GaSr2 (#12) was studied in DFT-r2SCAN, where its E_coh per atom equals 2.43 eV atom⁻¹ and its theoretical density equals 3.43 g/cc.

PuTlI4 (#12) was studied in r2SCAN+rVV10, where its E_coh per atom equals 3.13 eV atom⁻¹, its theoretical density equals 5.96 g/cc and its ΔHf (incl. SOC) equals -1.100 eV atom⁻¹.